Calculated properties

hexagonal Ba3C3IrN3 (space group P63/m, #176), V_Ba, at the allowed chemical potentials that minimize its formation energy / r²SCAN with HSE06 band edges (remark: further charges may be stable) / formation energy with Fermi level at valence band top (charge -2) 2.76 eV
tetragonal Ag2BGaO4 (space group I-4, #82), V_Ga, chemical potentials set by the host's decomposition products / r²SCAN with HSE06 band edges / formation energy with Fermi level at valence band top (charge -2) 4.33 eV / formation energy with Fermi level at valence band top (charge -3) 6.59 eV
double perovskite strontium magnesium molybdenum oxide (space group I4/m, #87), V_O, 4e site at (0, 0, 0.26), most favorable growth conditions for the defect / r²SCAN with HSE06 band edges (remark: further charges may be stable) / formation energy with Fermi level at valence band top (charge +2) -5.05 eV / formation energy with Fermi level at valence band top (charge +1) -2.44 eV
HfO2 (space group Pca21), interstitial O, in the growth that favours it most / r²SCAN with HSE06 band edges / formation energy with Fermi level at valence band top (charge +2) 1.32 eV / formation energy with Fermi level at valence band top (charge +1) 2.05 eV / formation energy with Fermi level at valence band top (charge 0) 2.83 eV / formation energy with Fermi level at valence band top (charge -2) 7.24 eV
KZn4P3 (space group R-3m), K vacancy, in the growth that favours it most / r²SCAN with HSE06 band edges / formation energy with Fermi level at valence band top (charge 0) 0.79 eV / formation energy with Fermi level at valence band top (charge -1) 0.80 eV
Li8N2Se (space group I41md), Mg on Li's site, site 8b at 0 0.15 0.19, in the growth that favours it most / r²SCAN with HSE06 band edges (remark: further charges may be stable) / formation energy with Fermi level at valence band top (charge +1) -1.06 eV / formation energy with Fermi level at valence band top (charge -1) 5.59 eV
monoclinic Hg2Te3Zn (space group Cc, #9), Al_Zn, at the allowed chemical potentials that minimize its formation energy / r²SCAN+rVV10 with HSE06 band edges (remark: further charges may be stable) / formation energy with Fermi level at valence band top (charge +1) -0.41 eV / formation energy with Fermi level at valence band top (charge 0) 0.25 eV
rhombohedral silver bismuth sulphide (AgBiS2) (space group R-3m, #166), Ag_Bi, at the allowed chemical potentials that minimize its formation energy / r²SCAN with HSE06 band edges (remark: further charges may be stable) / formation energy with Fermi level at valence band top (charge 0) 1.24 eV / formation energy with Fermi level at valence band top (charge -1) 1.24 eV / formation energy with Fermi level at valence band top (charge -2) 1.24 eV
monoclinic Na3NdSc2Te6 (space group C2/m, #12), Mg_Na, Wyckoff site 2a, (x, y, z) = (0, 0, 0), atomic chemical potentials minimizing the defect formation energy / r²SCAN+rVV10 with HSE06 band edges / formation energy with Fermi level at valence band top (charge +1) -0.87 eV / formation energy with Fermi level at valence band top (charge 0) 0.62 eV
hexagonal Ba3N2Sb2Sr3 (space group P63/mmc, #194), C_N, at the allowed chemical potentials that minimize its formation energy / r²SCAN+rVV10 with HSE06 band edges / formation energy with Fermi level at valence band top (charge 0) 1.97 eV / formation energy with Fermi level at valence band top (charge -1) 2.80 eV
trigonal Mo2Se4Te2W (space group P3m1, #156), V_Se, Wyckoff site 1a, (x, y, z) = (0, 0, 0.39), atomic chemical potentials minimizing the defect formation energy / r²SCAN+rVV10 with HSE06 band edges / formation energy with Fermi level at valence band top (charge 0) 2.39 eV / formation energy with Fermi level at valence band top (charge -1) 2.94 eV / formation energy with Fermi level at valence band top (charge -2) 4.03 eV
MgGa2SiAs4 (space group I-42m), interstitial H, in the growth that favours it most / r²SCAN with HSE06 band edges / formation energy with Fermi level at valence band top (charge +1) 1.05 eV / formation energy with Fermi level at valence band top (charge 0) 2.49 eV / formation energy with Fermi level at valence band top (charge -1) 2.82 eV
Ca2SiS4 (space group Pnma), interstitial Si, in the growth that favours it most / r²SCAN with HSE06 band edges / formation energy with Fermi level at valence band top (charge +4) -2.32 eV / formation energy with Fermi level at valence band top (charge +3) -1.11 eV / formation energy with Fermi level at valence band top (charge +2) -0.76 eV / formation energy with Fermi level at valence band top (charge +1) 1.23 eV / formation energy with Fermi level at valence band top (charge 0) 3.21 eV / formation energy with Fermi level at valence band top (charge -1) 6.06 eV
tetradymite (Bi2Te2S) (space group R-3m), S vacancy, in the growth that favours it most / r²SCAN+rVV10 with HSE06 band edges (remark: further charges may be stable) / formation energy with Fermi level at valence band top (charge +2) 0.10 eV / formation energy with Fermi level at valence band top (charge +1) 0.76 eV / formation energy with Fermi level at valence band top (charge 0) 1.42 eV
guanajuatite (dibismuth triselenide), V_Se, growth environment most conducive to this defect, lattice site 4c (0.22, 0.25, 0.3) / r²SCAN+rVV10 with HSE06 band edges (remark: further charges may be stable) / formation energy with Fermi level at valence band top (charge +2) -1.22 eV / formation energy with Fermi level at valence band top (charge 0) 1.14 eV
Cu2MgO4 (space group I41/a), F on O's site, in equilibrium with the phases into which the crystal would decompose / r²SCAN with HSE06 band edges (remark: further charges may be stable) / formation energy with Fermi level at valence band top (charge +1) -0.27 eV
orthorhombic AgNiS3Sb (space group P212121, #19), N_S, Wyckoff site 4a, (x, y, z) = (0.16, 0.12, 0.91), atomic chemical potentials minimizing the defect formation energy / r²SCAN with HSE06 band edges / formation energy with Fermi level at valence band top (charge +1) 2.83 eV / formation energy with Fermi level at valence band top (charge 0) 3.46 eV / formation energy with Fermi level at valence band top (charge -1) 3.76 eV
orthorhombic Ca2ClO4V (space group Pbcm, #57), Cl_O, 8e site at (0.46, 0.23, 0.62), most favorable growth conditions for the defect / r²SCAN with HSE06 band edges (remark: further charges may be stable) / formation energy with Fermi level at valence band top (charge 0) 1.96 eV
tetragonal ordered Hf0.25Zr0.75O2 (space group I-42m, #121), Hf_i, at the allowed chemical potentials that minimize its formation energy / r²SCAN with HSE06 band edges (remark: further charges may be stable) / formation energy with Fermi level at valence band top (charge +4) -12.17 eV / formation energy with Fermi level at valence band top (charge +3) -8.31 eV / formation energy with Fermi level at valence band top (charge +2) -4.36 eV